Crystal	Space group	System	Functional	Remark	Result	experiment
rhombohedral Ca₂Pd₃Ge	R3̄m	(202̄5) face	DFT (r2SCAN)	-	surface energy γ 1.03 J/m2	-
rhombohedral In₄NP₃	R3m	-	hybrid DFT (HSE06)	-	formation energy -0.09 eV atom⁻¹	-
tetragonal MgHfN₂	I4₁/amd	T = 300 K	DFT (r2SCAN)	-	lattice thermal conductivity κL 15 W m-1 K-1; isotope-pure lattice thermal conductivity (LTC) 16 W m-1 K-1; lattice contribution to the thermal conductivity with 100 nm grains 6.1 W m-1 K-1; thermal diffusivity due to phonons 5.5 mm²/s; CV/V 2.82 MJ/(m³ K); heat-capacity-weighted mean anharmonic linewidth relative to frequency (%) 1.6	-
monoclinic Sr₂Co₂Ge₂N	C2/m	-	DFT (r2SCAN)	-	highest magnetic moment on any atom 1.19 μ_B; magnetic polarization J 0.00 T; absolute spin polarisation at the Fermi level 0.00 %; E(lowest non-FM order) − E(FM) -11 meV per magnetic atom	-
Sr2RhIrSi2	P-4m2	-	r²SCAN+rVV10	-	Sr-site Vzz -4.13 ×10²¹ V/m²; asymmetry parameter of the electric field gradient at Sr 0.07; Sr quadrupolar coupling constant CQ (absolute value) 30.5 MHz; Sr NQR frequency ν_NQR (highest line) 5.08 MHz; asymmetry parameter of the electric field gradient at Rh 0.00	-
monoclinic Ca₂Zn₂P₃	C2/m	-	r²SCAN with spin–orbit coupling	The undoped crystal's own electrons and holes change the coefficient by 10 μV/K or more up to 10¹⁸ per cm³ at 600 K and up to 10¹⁹ at 900 K, and the second set's often at heavier doping and lower temperature too. Those values hang on the gap, and on giving electrons and holes the same relaxation time. r2SCAN usually makes a gap too narrow. HSE06 gives these bands a gap of 0.98 eV	intrinsic electrical conductivity divided by the relaxation time at 300 K 3.9e-05 ×10¹⁸ per Ω m s; intrinsic electrical conductivity divided by the relaxation time at 600 K 0.030 ×10¹⁸ per Ω m s; intrinsic electrical conductivity divided by the relaxation time at 900 K 0.32 ×10¹⁸ per Ω m s	-
L12 Ni3Ge	Pm-3m	-3% biaxial strain in the (111) plane	DFT (LDA)	-	lowest Γ-point phonon frequency excluding acoustic modes (imaginary reported as negative) 169.6 1/cm	-
4H-SiC	P6₃mc	(P_C–Oᵢ) defect complex	hybrid DFT (HSE06)	P_C–O_i(+1) is lower with its parts further apart	charge-state transition level (+/−) referenced to the VBM 1.94 eV; charge-state transition level (+/−) under the CBM 1.20 eV	-
tetragonal EuBr₂	P4/n	-	r²SCAN+rVV10	-	spin splitting between the valence band edges 3.27 eV; onset of opposite-spin states above the bottom of the conduction band 0.51 eV	-
monoclinic ordered Mg₀.₂Zn₀.₈	C2/m	-	N12	-	density of states within about 0.4 eV of the Fermi energy 0.308 states/eV per atom	-
monoclinic C₁₁H₁₅NO₂	P2₁	-	r²SCAN+rVV10	-	average Bader volume of C 9.0 Å3; average Bader volume of H 5.9 Å3; average Bader volume of O 15.6 Å3; average Bader volume of N 14.3 Å3	-
rhombohedral NiSnF₆	R3̄	external pressure of 2.5 GPa	PBEsol+DMFT	-	largest lasting magnetic moment of any d shell in the paramagnetic regime 1.928 μ_B; maximum short-time (τ = 0) d-shell moment 1.947 μ_B	-
Ni2MoS5	P3m1	-	r²SCAN+rVV10	-	density 4.74 g/cm³; formation energy ΔEcp relative to the most competing phases 59 meV per atom; crystal binding energy relative to isolated atoms 4.52 eV atom⁻¹; total DOS at the Fermi energy 0.24 per eV per atom	-
orthorhombic HgCr₂Se₃S	Imm2	-	DFT (r2SCAN)	-	energy above the ground-state hull 9 meV per atom; crystal binding energy relative to isolated atoms 3.30 eV atom⁻¹; density 6.23 g/cm³; formation energy per atom including spin-orbit coupling -0.737 eV atom⁻¹	-
orthorhombic Sr₃LaMnCrO₈	Amm2	-	hybrid DFT (HSE06)	-	computed band gap 2.70 eV	-
LaMgAg4In2	R-3m	-	DFT (r2SCAN)	-	average Bader charge of La 1.52 e; average Bader charge of Mg 1.56 e; average Bader charge of Ag -0.78 e; average Bader charge of In 0.02 e	-
orthorhombic BaSrMnS₃	Pnma	-	r²SCAN+rVV10	-	maximum spin moment within an atomic sphere 4.03 μ_B; ΔE (lowest non-altermagnetic order minus lowest altermagnetic order) -58 meV per magnetic atom	-
trigonal Rb₃SrMg₂F₉	P3̄m1	-	DFT (r2SCAN)	-	effective mass of holes in the a–b plane 5.9 m0; c-axis hole mass mh,c 8.6 m0	-
rhombohedral CaY₂Au₄In	R3̄m	-	DFT (r2SCAN)	-	number of electrons in occupied 4d states per Y atom 2.2; DOS-weighted average of E − EF over occupied Y 4d states -2.77 eV; number of electrons in occupied 5d states per Au atom 9.7; DOS-weighted average of E − EF over occupied Au 5d states -4.88 eV; number of electrons in occupied 5s states per In atom 1.3; DOS-weighted average of E − EF over occupied In 5s states -5.65 eV	-
tetragonal Zn₂GeO₄	P4₁22	electron carriers	r²SCAN with spin–orbit coupling	-	Seebeck coefficient at 300 K and a carrier concentration of 1e+18 cm⁻³ -323 uV/K; Seebeck coefficient at 300 K and a carrier concentration of 1e+19 cm⁻³ -144 uV/K; Seebeck coefficient at 300 K and a carrier concentration of 1e+20 cm⁻³ -39 uV/K	-
NbV6Mo	Amm2	-	DFT (r2SCAN)	-	bulk modulus K 157 GPa	-
orthorhombic Sr₆CuAu₂	Pnnm	-	DFT (r2SCAN)	-	Cu-site Vzz -0.74 ×10²¹ V/m²; asymmetry parameter of the electric field gradient at Cu 0.57; Cu quadrupolar coupling constant CQ (absolute value) 3.91 MHz; Cu NQR frequency ν_NQR (highest line) 2.06 MHz	-
Heusler TiRu₂Al	-	-	MACE-MPA-0 (machine-learned potential)	-	bulk modulus K 199 GPa	-
monoclinic ordered In₀.₅Ga₀.₂₅Al₀.₂₅Te	C2	-	r²SCAN+rVV10	-	volume per atom 32.5 Å³ per atom	-
cubic ordered K₀.₂₅Li₀.₇₅PaS₃	Im3̄	-	DFT (r2SCAN)	-	asymmetry parameter of the electric field gradient at Pa 0.00; S-site Vzz 0.26 ×10²¹ V/m²; asymmetry parameter of the electric field gradient at S 0.31; S quadrupolar coupling constant CQ (absolute value) 0.444 MHz; S NQR frequency ν_NQR (highest line) 0.226 MHz	-
ε-Mn₄N	-	-	DFT (r2SCAN)	-	magnetic moment 1.16 μ_B/atom	saturation moment per atom = 0.23 μB (ε, extrapolated to 0 K)
tetragonal ordered Hg₀.₅Cd₀.₅Te	P4̄m2	-	r²SCAN+rVV10 and r²SCAN	signs depend on the cell's orientation	piezoelectric polarisation per unit strain, e15 -0.08 C/m2; piezoelectric polarisation per unit strain, e31 -0.08 C/m2	-
rhombohedral InScO₃	R32	-	HSE06+BSE	-	refractive index n at 589 nm with electron-hole interaction 2.107	-
tetragonal HfPdPt	I4mm	-	DFT (r2SCAN)	-	L* 68; color coordinate a* 2; b* 1; chroma C* 2	-
orthorhombic Ba₄AgCuO₆	Cmcm	T = 300 K	DFT (r2SCAN)	-	lattice thermal conductivity κL 3.4 W m-1 K-1; isotope-pure lattice thermal conductivity (LTC) 3.4 W m-1 K-1; lattice contribution to the thermal conductivity with 100 nm grains 2.3 W m-1 K-1; thermal diffusivity due to phonons 1.7 mm²/s; CV/V 2.06 MJ/(m³ K); heat-capacity-weighted mean anharmonic linewidth relative to frequency (%) 2.6	-
NaAc4AuO8	Cmmm	-	r²SCAN shifted to the HSE06 gap	-	n∞ 2.02; ion-clamped dielectric constant 4.07; refractive index at 589 nm 2.06; birefringence in the long-wavelength limit 0.114; birefringence at a wavelength of 589 nm 0.130; Abbe number Vd 34	-
tetragonal V₄CrCo₃	P4/mmm	(001) plane strained biaxially by +1%	DFT (PBEsol)	-	a-axis lattice constant 2.895 Å; cell parameter along the c axis 11.24 Å; density 7.622 g/cm³; mean nearest-neighbour (NN) spacing 2.475 Å; distance from vanadium to the closest atom in its first coordination shell 2.468 Å; first-shell V bond distance (max.) 2.895 Å	-